{"compound": "GeSbSe glass (atomic ratio Ge:Sb:Se = 19:17:64)", "method": "r2SCAN+rVV10", "remark": "a learned potential made the glass", "vibrational entropy at 300 K [k_B per atom]": 5.05, "zero-point energy [meV/atom]": 26.0}
{"compound": "amorphous Hf53Mg47 oxide", "method": "r2SCAN+rVV10", "remark": "a learned potential made the glass", "vibrational entropy at 300 K [k_B per atom]": 2.26, "zero-point energy [meV/atom]": 69.2}
{"compound": "Ta–Zr–Al–Si–O glass (21.4 at.% Ta, 5.4 at.% Zr, 1.8 at.% Al, 1.5 at.% Si and 69.9 at.% O)", "method": "r2SCAN+rVV10", "remark": "a learned potential made the glass", "vibrational entropy at 300 K [k_B per atom]": 2.36, "zero-point energy [meV/atom]": 73.5}
{"compound": "Bi–Nb–Ta–Ti–O glass (25.3 at.% Bi, 5.1 at.% Nb, 3.3 at.% Ta, 2.5 at.% Ti and 63.8 at.% O)", "method": "r2SCAN+rVV10", "remark": "a learned potential made the glass", "vibrational entropy at 300 K [k_B per atom]": 3.15, "zero-point energy [meV/atom]": 56.5}
{"compound": "amorphous Al41Mg27Hf18Si14 oxide", "method": "r2SCAN+rVV10", "remark": "a learned potential made the glass", "vibrational entropy at 300 K [k_B per atom]": 1.88, "zero-point energy [meV/atom]": 84.4}
{"compound": "amorphous Ni71Nb29", "method": "r²SCAN", "remark": "a learned potential made the glass; some cells are partly ordered", "vibrational entropy at 300 K [k_B per atom]": 3.80, "zero-point energy [meV/atom]": 34.0}
{"compound": "Si–Ge–Al–O glass (18.6 at.% Si, 9.3 at.% Ge, 6.5 at.% Al and 65.6 at.% O)", "method": "r2SCAN+rVV10", "remark": "a learned potential made the glass; the cells have voids", "vibrational entropy at 300 K [k_B per atom]": 1.90, "zero-point energy [meV/atom]": 95.1}
{"compound": "Hf–Si–O–N glass (24.3 at.% Hf, 11.4 at.% Si, 50.2 at.% O and 14.1 at.% N)", "method": "r2SCAN+rVV10", "remark": "a learned potential made the glass", "vibrational entropy at 300 K [k_B per atom]": 2.19, "zero-point energy [meV/atom]": 79.9}
{"compound": "Hf–La–O–N glass (24.4 at.% Hf, 16.2 at.% La, 32.1 at.% O and 27.3 at.% N)", "method": "r2SCAN+rVV10", "remark": "a learned potential made the glass", "vibrational entropy at 300 K [k_B per atom]": 2.85, "zero-point energy [meV/atom]": 59.7}
{"compound": "amorphous Zr77Ni9P8Ta6", "method": "r²SCAN", "remark": "a learned potential made the glass", "vibrational entropy at 300 K [k_B per atom]": 4.47, "zero-point energy [meV/atom]": 27.3}
{"compound": "GeTeSe glass (atomic ratio Ge:Te:Se = 49:29:22)", "method": "r2SCAN+rVV10", "remark": "a learned potential made the glass", "vibrational entropy at 300 K [k_B per atom]": 5.17, "zero-point energy [meV/atom]": 23.3}
{"compound": "non-crystalline FeCoB (atomic ratio Fe:Co:B = 36:34:30)", "method": "r²SCAN", "remark": "a learned potential made the glass", "vibrational entropy at 300 K [k_B per atom]": 2.68, "zero-point energy [meV/atom]": 56.2}
{"compound": "GeTeS glass (atomic ratio Ge:Te:S = 8:60:32)", "method": "r2SCAN+rVV10", "remark": "a learned potential made the glass", "vibrational entropy at 300 K [k_B per atom]": 5.28, "zero-point energy [meV/atom]": 26.0}
{"compound": "Ta–La–Al–O glass (24 at.% Ta, 4.3 at.% La, 2.1 at.% Al and 69.6 at.% O)", "method": "r2SCAN+rVV10", "remark": "a learned potential made the glass", "vibrational entropy at 300 K [k_B per atom]": 2.50, "zero-point energy [meV/atom]": 70.8}
{"compound": "SiNOH glass (atomic ratio Si:N:O:H = 62:7:7:24, 2.322 g/cm3)", "method": "r2SCAN+rVV10", "remark": "a learned potential made the glass", "vibrational entropy at 300 K [k_B per atom]": 1.80, "zero-point energy [meV/atom]": 109}
{"compound": "Si–P–B–O glass (23 at.% Si, 5.3 at.% P, 5 at.% B and 66.7 at.% O)", "method": "r2SCAN+rVV10", "remark": "a learned potential made the glass; the cells have voids", "vibrational entropy at 300 K [k_B per atom]": 1.71, "zero-point energy [meV/atom]": 109}